DFT results

Calculations on AgBa₁₂Pt₅ in C2/m, monoclinic with r2SCAN+rVV10 yield a N(E_F) including spin-orbit coupling of 0.55 per eV per atom. Calculations on Ir₃SnTe₅ in P2/m, monoclinic with r2SCAN yield a NN Ir–Te separation of 2.62 Å and a NN Sn–Ir separation of 2.69 Å. Calculations on AsOYZn in R3̄m, rhombohedral with r2SCAN (remark: without LO-TO splitting) yield a highest phonon wavenumber at q = 0 (without LO–TO splitting) of 463 cm^-1. Calculations on Ir₂Si₃Y₃ in Cmcm, orthorhombic with r2SCAN yield a mean net atomic charge of Y from Bader analysis of 1.65 e, a mean net atomic charge of Ir from Bader analysis of -1.83 e and a mean net atomic charge of Si from Bader analysis of -0.43 e. Calculations on Cr₃V in Fm3̄m, cubic with r2SCAN yield a color coordinate L* of 80, a CIE a* of 0.00, a CIELAB yellow-blue coordinate b* of -1 and a C* value in CIELAB color space of 1. With r2SCAN, we obtain for Ag₂Au₃Sn₂ in C2/m, monoclinic an unscreened Drude ħω_p of 6.13 eV, a minimum Drude plasma frequency over polarization directions of 5.62 eV, a lowest plasmon frequency of 9.29 eV, a localised surface plasmon Q factor (−ε_1/ε_2) for 633 nm light of 0.68, a solar-weighted absorptance of an optically thick sample of 26 % and a T_vis of a 10 nm film of 20 %. With r2SCAN, we obtain for FeS₄Zr₂ in Cm, monoclinic (at T = 300 K) a 50% quantile of the κ_L-weighted phonon frequency distribution for a 100 nm grain size of 70 cm^-1 and a 90% quantile of the κ_L-weighted phonon frequency distribution for a 100 nm grain size of 120 cm^-1. With r2SCAN, we obtain for CdSr₄Tl₃ in I4/mmm, tetragonal a DOS(E_F) of 0.57 per eV per atom. Calculations on Hf₂Lu₄Na₃O₁₂Rb in C2/m, monoclinic with HSE06 yield a calculated minimum direct band gap of 5.84 eV. With PBEsol, we obtain for Ru₃Ta₅ in P4/mmm, tetragonal (remark: doubtful: the cell is unstable against strain in DFT) a C11 of 250.7 GPa, a C12 of 304.0 GPa, a C13 of 221.1 GPa, a C33 of 323.8 GPa and a C44 of 97.19 GPa. With PBEsol+DMFT, we obtain for CuAu-I-type IrMn (+3.6% [110]/[001] shear strain) a maximum PM-phase persistent d-shell moment of 3.046 Bohr magnetons and a maximum instantaneous local moment of a d shell of 3.345 Bohr magnetons. Calculations on AlMg₃Pd₆ in P2₁/m, monoclinic with r2SCAN yield a NN Pd–Al separation of 2.49 Å, a NN Mg–Pd separation of 2.59 Å and a Pd–Pd nearest-neighbor distance of 2.72 Å. With r2SCAN+U, we obtain for CrF₆MoRb in C2/c, monoclinic a volume per atom of 18.2 Å3/atom. Calculations on Ge₂LaPdSn in I4mm, tetragonal with r2SCAN+rVV10 yield an average DOS within approximately ±0.2 eV of the Fermi level of 0.256 states/eV per atom. Calculations on InNTi₃ in Pm3̄m, cubic with HSE06+SOC yield a calculated electronic gap between occupied and empty levels of 0.000 eV. With r2SCAN, we obtain for GaMoSc in Imma, orthorhombic an occupation n_3d per Sc atom of 1.7, an occupied Sc 3d band center relative to the Fermi level of -1.69 eV, an occupation n_4d per Mo atom of 5.4, an occupied Mo 4d band center relative to the Fermi level of -2.15 eV, an occupation n_4s per Ga atom of 1.1 and an occupied Ga 4s band center relative to the Fermi level of -7.15 eV. With r2SCAN, we obtain for Mg₃MnNi₈ in R3m, rhombohedral a compression modulus of 143 GPa. With r2SCAN, we obtain for La₄LiO₈Pd in Cmmm, orthorhombic a conduction-band effective mass along a of 2.5 m_e and a m_e*[001] of 2.5 m_e. Calculations on conduction electrons in BiF₅ (bismuth(V) fluoride) in I4/m, tetragonal with r2SCAN+SOC yield a max. power factor/τ (T = 300 K) of 3.9 ×10¹⁰ W/(m K² s), a max. power factor/τ (T = 600 K) of 11 ×10¹⁰ W/(m K² s) and a max. power factor/τ (T = 900 K) of 19 ×10¹⁰ W/(m K² s). With HSE06+SOC, we obtain for conduction electrons in BaSb₃ in C2/m, monoclinic a S (300 K, doping 1e+18 cm⁻³) of 6 μV K⁻¹, a S (300 K, doping 1e+19 cm⁻³) of 6 μV K⁻¹, a S (300 K, doping 1e+20 cm⁻³) of 3 μV K⁻¹ and a S (300 K, doping 1e+21 cm⁻³) of -33 μV K⁻¹. With r2SCAN+rVV10, we obtain for CaBr₂·4H₂O in P1̄, triclinic a Pugh's ratio B/G of 2.11, a longitudinal elastic wave velocity (v_l) of 4.10 km/s, a shear wave velocity of 2.21 km/s, a mean sound velocity v_m of 2.47 km/s, a Debye temperature of 327 K and a κ_ph,min of 0.94 W m⁻¹ K⁻¹. Calculations on LaPdSr₂ in P4/nmm, tetragonal with r2SCAN yield an absolute value of the nuclear quadrupole coupling constant of palladium of 70.1 MHz and a Pd NQR frequency ν_NQR (highest line) of 21.0 MHz. With r2SCAN, we obtain for Co₂In₃La₇ in Cmmm, orthorhombic an ε″ (interband, 3 eV) of 13 and an ε″ (interband, 5 eV) of 6.6. With r2SCAN+rVV10, we obtain for Cs2Ce2CdS6 in C2/m a mean Cs Bader volume of 37.4 Å3, a mean Ce Bader volume of 18.4 Å3, a mean Cd Bader volume of 17.8 Å3 and a mean S Bader volume of 32.6 Å3. With r2SCAN, we obtain for CaMg2OsH8 in P-3m1 a calculated minimum direct band gap of 3.87 eV and a calculated SOC-corrected band gap of 3.45 eV. Calculations on IrSc₃ in Immm, orthorhombic with r2SCAN yield a bare plasma frequency ω_pl of 4.17 eV, a root-mean-square Fermi velocity of 4.02 ×10⁵ m/s, a resistivity–mean free path product (ρλ) of 12.0 ×10⁻¹⁶ Ω m², a smallest principal plasma frequency of 3.84 eV, a Drude plasma energy (maximum over directions) of 4.74 eV and a ρλ product along the best axis of 10.0 ×10⁻¹⁶ Ω m². With PBEsol, we obtain for Ge₂IrNi₂Pt in P4mm, tetragonal a lowest zone-center optical phonon frequency (negative if imaginary) of 76.25 cm^-1, a phonon contribution to the basal-plane electrical resistivity at room temperature of 39.25 uOhm cm, a 300 K lattice-scattering resistivity along c of 31.09 uOhm cm, a λ of 0.329 and a mean free path of electrons at room temperature of 4.712 nm. Calculations on P₂Se₆Sn in R3, rhombohedral with r2SCAN (remark: signs depend on the cell's orientation) yield a second harmonic generation (SHG) coefficient d22 of 51.1 pm/V, a second harmonic generation (SHG) coefficient d33 of -37.8 pm/V, a second harmonic generation (SHG) coefficient d11 of 6.15 pm/V and a second harmonic generation (SHG) coefficient d31 of 1.95 pm/V. With r2SCAN, we obtain for AlB₂Ru₅Ta₂ in P4/mbm, tetragonal a bare plasma frequency ω_pl of 3.35 eV, a root-mean-square Fermi velocity of 3.79 ×10⁵ m/s, a resistivity–mean free path product (ρλ) of 18.3 ×10⁻¹⁶ Ω m², a smallest principal plasma frequency of 1.91 eV, a Drude plasma energy (maximum over directions) of 5.14 eV and a ρλ product along the best axis of 8.35 ×10⁻¹⁶ Ω m². Calculations on C₁₀H₁₆Br₄Se in C2/c, monoclinic with r2SCAN+rVV10 yield an average electron effective mass of 32.00 m_e. Calculations on Hf₂Te₆Ti in P3̄m1, trigonal with HSE06+D3(BJ) yield an average DOS within approximately ±0.2 eV of the Fermi level of 0.245 states/eV per atom, a Hill shear modulus of 31.88 GPa, a Young's modulus (Voigt–Reuss–Hill average) of 74.75 GPa, a C11 of 88.67 GPa, a C12 of 13.55 GPa and a C13 of 17.06 GPa. Calculations on monoclinic 1T'-tungsten(IV) telluride with r2SCAN+rVV10 yield a bare plasma frequency ω_pl of 0.88 eV, a root-mean-square Fermi velocity of 2.45 ×10⁵ m/s, a resistivity–mean free path product (ρλ) of 178 ×10⁻¹⁶ Ω m², a smallest principal plasma frequency of 0.51 eV, a Drude plasma energy (maximum over directions) of 1.05 eV and a ρλ product along the best axis of 133 ×10⁻¹⁶ Ω m².